β-BiFeO3 in Pnma, (100) surface | r2SCAN+U | E_surf 0.84 J/m²